Calculated properties

TiMoS<sub>4</sub> (Cm), two-dimensional (2D) nanosheet, 2-layer
functional: PBE+D3(BJ)
cleavage energy: 0.6 J/m2

CdI2-type HfS<sub>2</sub>, two-dimensional (2D) nanosheet, 1L
functional: PBE+D3(BJ)
cleavage energy: 0.4 J/m2

2H-WS<sub>2</sub>, two-dimensional (2D) nanosheet, 5-layer
functional: DFT-LDA
cleavage energy: 0.2 J/m2

HfSSe (Cm), two-dimensional (2D) nanosheet, 2-layer
functional: MACE-MPA-0+D3(BJ) (machine-learned potential)
cleavage energy: 0.4 J/m2

ordered InTe<sub>0.5</sub>Se<sub>0.5</sub> (Cm), two-dimensional (2D) nanosheet, 1L
functional: r2SCAN+D3(BJ)
cleavage energy: 0.2 J/m2

InGaSe<sub>3</sub> (R3m), two-dimensional (2D) nanosheet, 2-layer
functional: PET-OMat-S+D3(BJ) (machine-learned potential)
cleavage energy: 0.4 J/m2

ordered Bi<sub>2</sub>S<sub>1.5</sub>Te<sub>1.5</sub> (C2/m), two-dimensional (2D) nanosheet, 2-layer
functional: PBE+D3(BJ)
cleavage energy: 0.4 J/m2

H4FeMnO4 (P2/m), sheet, 2 layers
functional: rVV10
remark: not the ground state
cleavage energy: 0.6 J/m2

ordered Sn<sub>0.5</sub>Ge<sub>0.5</sub>Se (P2<sub>1</sub>/m), two-dimensional (2D) nanosheet, 3-layer
functional: rev-vdW-DF2
cleavage energy: 0.5 J/m2

r-BN (R3m), sheet, 1 layer
functional: vdW-DF-cx
cleavage energy: 0.5 J/m2

MoSeTe (P-3m1), two-dimensional (2D) nanosheet, 2-layer
functional: vdW-DF-cx
cleavage energy: 0.4 J/m2

InGaSe2 (P63mc), sheet, 3 layers
functional: PBE+D3(BJ)
cleavage energy: 0.3 J/m2

BiSbSeTe<sub>2</sub> (Pm), two-dimensional (2D) nanosheet, 1L
functional: PET-OMat-S+D3(BJ) (machine-learned potential)
cleavage energy: 0.4 J/m2

ordered In<sub>0.5</sub>Ga<sub>0.5</sub>S (R3m), two-dimensional (2D) nanosheet, 1L
functional: rev-vdW-DF2
cleavage energy: 0.3 J/m2

CuFeCl<sub>4</sub> (C2/m), two-dimensional (2D) nanosheet, 1L
functional: rev-vdW-DF2
cleavage energy: 0.2 J/m2

ordered FeS<sub>0.5</sub>Se<sub>0.5</sub> (P4mm), two-dimensional (2D) nanosheet, 2-layer
functional: rev-vdW-DF2
remark: doubtful
cleavage energy: 0.4 J/m2